DFT results

In5Ga2P5As2 (space group R3m) by r²SCAN+D3(BJ)-ATM => mean electron effective mass 0.07 electron masses
CsYBiH (space group P3m1) by HSE06 (remark: doubtful) => mean electron effective mass 1.74 electron masses
Cu2HgSiS4 (space group I-42m) by LDA => mean electron effective mass 0.11 electron masses
ordered In0.75Ga0.25P (space group P-43m) by r2SCAN => mean electron effective mass 0.10 electron masses
Cs4OBrI (space group I4mm) by PBEsol => mean electron effective mass 0.37 electron masses
Sr2GaO3Cl (space group P4/nmm) by r2SCAN => mean electron effective mass 0.43 electron masses
Y8Cu7MgO20 (space group P1) by r2SCAN => mean electron effective mass 36.00 electron masses
C7H4F2Se (space group P21/m), at 1 GPa by LDA => mean electron effective mass 1.42 electron masses
Cu2NiZrO4 (space group P2/m) by PBEsol+U (remark: doubtful) => mean electron effective mass 0.68 electron masses
SrGeS2 (space group Pm) by r2SCAN => mean electron effective mass 0.46 electron masses
BaSbO3 (space group R-3) by r2SCAN => mean electron effective mass 0.30 electron masses
Eu(H2PO4)2·H2O (space group P-1) by r²SCAN+rVV10 => mean electron effective mass 0.56 electron masses
Sr3MnTa2O9 (space group P-3m1) by r²SCAN+U => mean electron effective mass 0.97 electron masses
CsNaTlSb (space group R3m) by HSE06 (remark: doubtful) => mean electron effective mass 0.29 electron masses
Rb3AgF4 (space group Pmn21) by r2SCAN => mean electron effective mass 0.59 electron masses
La3PSe6 (space group Cmc21) by r²SCAN+rVV10 => mean electron effective mass 2.20 electron masses
YSe2Cl2 (space group C2/m) by r²SCAN+rVV10 => mean electron effective mass 0.97 electron masses
Na3Tm2BiTe6 (space group C2/m) by r²SCAN+rVV10 => mean electron effective mass 0.84 electron masses
Al2GeO4(OH)2 (space group C2/c) by r2SCAN => mean electron effective mass 0.46 electron masses
Ca3Si4 (space group P63/m) by r2SCAN => mean electron effective mass 2.30 electron masses
TlReF6 (space group R-3m) by r2SCAN => mean electron effective mass 10.00 electron masses
CsPb2VBr8 (space group P-1) by r²SCAN+U+rVV10 => mean electron effective mass 30.00 electron masses
Cs2Rb3KF6 (space group C2/m) by r2SCAN => mean electron effective mass 0.48 electron masses
C6H8Te4 (space group P1), at 4 GPa by r²SCAN+rVV10 => mean electron effective mass 0.73 electron masses
CsScGeS3 (space group P21/m) by r²SCAN+rVV10 => mean electron effective mass 0.54 electron masses
NaCdI3 (space group R-3), -2% biaxial strain in the (0001) plane by r2SCAN => mean electron effective mass 0.32 electron masses
Pb6B10O21 (space group P-1) by r2SCAN => mean electron effective mass 1.50 electron masses
C22H28N2NiO10 (space group P-1) by r²SCAN+rVV10 => mean electron effective mass 4.80 electron masses
Ba2NiF6 (space group Cmce) by r²SCAN+U => mean electron effective mass 7.50 electron masses
Rb4At3Br (space group Cmmm) by r²SCAN+rVV10 => mean electron effective mass 0.31 electron masses
Nb2Te9 (space group P-1) by r²SCAN+rVV10 => mean electron effective mass 1.00 electron masses
YLuIn2O6 (space group P-3m1) by LDA => mean electron effective mass 0.30 electron masses